DFT results

Crystal, Symmetry, Case, Functional, Remark, Result
Mg4RhPt, C2/m, -, r²SCAN, -, electronic DOS at the Fermi energy 0.28 per eV per atom
Mg-In-Ga compound Mg4InGa, C2/m, -, r²SCAN, -, electronic DOS at the Fermi energy 0.30 per eV per atom
Al4SbAs3, P-43m, O on Sb's site, r2SCAN+rVV10 with HSE06 band edges, -, "0–0 transition energy for hole capture starting from charge state 0 1.15 eV; relaxation energy E_rel (hole capture, initial charge 0) 0.44 eV; ⟨ħω⟩ (h⁺ capture, initial q = 0) 32 meV; lower-bound estimate of the Huang–Rhys parameter S for hole trapping in charge state 0 13.7; classical energy barrier for hole capture by multiphonon emission at charge 0 0.29 eV; Eem (radiative h⁺ capture, initial charge 0) 0.71 eV"
Na2Pd(NO3)4, P21/c, -, r²SCAN, -, bulk elastic modulus 24 GPa
TiS2I2, C2/m, -, r2SCAN+rVV10, -, electron band mass 3.00 m_e
zirconium zinc germanide ZrZnGe, Pnma, (012) slab, r²SCAN, -, work function φ 4.21 eV
LaHfNbIr2, I-4m2, -, r²SCAN, -, La 5d contribution to N(EF) in states per eV per La atom 0.72; La 4f contribution to N(EF) in states per eV per La atom 0.065; Hf 5d contribution to N(EF) in states per eV per Hf atom 0.46; Nb 4d contribution to N(EF) in states per eV per Nb atom 0.63; Ir 5d contribution to N(EF) in states per eV per Ir atom 0.18
CaCuScTe2Se, Cmcm, valence-band holes, HSE06 + SOC, -, peak relaxation-time-normalized power factor at room temperature with S at least 100 μV K⁻¹ in absolute value 3.8 ×10¹⁰ W/(m K² s)
C12H8Br2AuN4, P-1, 2.5 GPa, r2SCAN+D4, -, computed bandgap energy 0.00 eV
lithium gallium silicide LiGaSi, F-43m, conduction-band electrons, r2SCAN + SOC, "The undoped crystal's own electrons and holes change the coefficient by 10 μV/K or more up to 10¹⁹ per cm³ at 600 K and up to 10²⁰ at 900 K, and the second set's often at heavier doping and lower temperature too. Those values, of which some even have their sign reversed, hang on the gap, and on giving electrons and holes the same relaxation time. r2SCAN usually makes a gap too narrow. HSE06 gives these bands a gap of 0.54 eV", S at carrier concentration 1e+18 cm⁻³ and T = 900 K 71 μV/K; S at carrier concentration 1e+19 cm⁻³ and T = 900 K -14 μV/K; S at carrier concentration 1e+20 cm⁻³ and T = 900 K -229 μV/K; S at carrier concentration 1e+21 cm⁻³ and T = 900 K -125 μV/K
calcium silver iridium oxide Ca2AgIrO6, P1, -, r²SCAN, -, Ag-site Vzz -7.20 ×10²¹ V/m²
BiCuO2, P63/mmc, -, GGA-PBEsol, doubtful, "relative permittivity εr (electronic contribution, averaged over directions) 6.899; directionally averaged long-wavelength refractive index 2.627"
strontium tantalum vanadium oxide SrTa2V2O11, Cm, conduction-band electrons, r2SCAN + SOC, -, S at carrier concentration 1e+18 cm⁻³ and T = 900 K -701 μV/K; S at carrier concentration 1e+19 cm⁻³ and T = 900 K -503 μV/K; S at carrier concentration 1e+20 cm⁻³ and T = 900 K -310 μV/K; S at carrier concentration 1e+21 cm⁻³ and T = 900 K -148 μV/K
C6O10N10F2, P21/c, -, HSE, -, computed bandgap energy 3.91 eV
Rh-Zn-Al compound Rh2ZnAl, Fm-3m, -, HSEsol, -, atomic volume 12.9 Å^3/atom
silver hafnium tungsten oxide Ag2HfWO6, R-3, -, GGA-PBEsol, doubtful: two programs disagree under PBEsol, frequency of the lowest Γ-point optical mode (negative values denote imaginary frequencies) 63.20 cm⁻¹